Crystal; Symmetry; Method; Remark; Total spin moment per formula unit [μB]
BaAc2O4; R-3m; r2SCAN+rVV10; -; 0.00
Ni3Si6As2P7; Imm2; DFT-r2SCAN; -; 0.00
CsSbTeO6; P312; DFT-HSE06; -; 0.00
PtNi; Pmmn; WC; -; 0.99
Hg3Te2Br2; I213; r2SCAN+rVV10; -; 0.00
Ba3CaTb8Pd4O20; I4/m; DFT-r2SCAN; 4f moments left out; 0.00
Au7Mn2; P-31m; DFT-r2SCAN; not the ground state; 8.99
HoIrCu; Imma; DFT-r2SCAN; 4f moments left out; 0.00
SrDy2O4; Pnma; r2SCAN+rVV10; 4f moments left out; 0.00
NaCrF3 perovskite; -; DFT-r2SCAN; -; 0.00
Cs2FeVO5; Imma; DFT-r2SCAN; -; 0.00
EuCuZnP2; P3m1; DFT-r2SCAN; -; 6.5
chalcopyrite ZnSiP2; -; HSE06+D3; -; 0.00
YAg8Al7O16; P-3m1; r2SCANh; -; 0.00
MgBe2O3; Cmc21; DFT-HSE06; -; 0.00
Mn8CN; Fm-3m; OFR2; another spin order may be lower; 21.27
Mn2CoGa; F-43m; OFR2; doubtful: the run may have ended in a false, metastable or unconverged electronic or spin state; 7.73
Mg26CoO27; Fm-3m; DFT-r2SCAN; the magnetic order is undecided; 3.00
Rb5Sc4O8; Cmmm; r2SCAN+rVV10; -; 0.00
CsKWO4; C2/m; DFT-r2SCAN; -; 0.00
EuZnAlP2; Cm; DFT-PBEsol; another spin order may be lower; 6.96
MoMnN; Fdd2; DFT-PBE; another spin order may be lower; 2.24
Ba2(BH4)Br3; R3m; r2SCAN+rVV10; -; 0.00
K2NiPbO4; P2/m; DFT-PBEsol; another spin order may be lower; 2.0
V2Ni5Pt2; P-1; DFT-r2SCAN; -; 0.00
Cs2PaTaO6; Fm-3m; DFT-r2SCAN; -; 0.00
FrCsMn2Br6; P-6m2; Hartree-Fock; not the ground state; 10.0
Sc12V8C19; P2/m; DFT-r2SCAN; -; 0.00
LaAl3Ge3; R-3; r2SCAN+rVV10; -; 0.00
WO2I2; C2/c; DFT-PBE; -; 0.00
TlCuPdF5; Imma; DFT-r2SCAN; -; 0.00
full-Heusler Co2FeSn; -; WC; -; 5.50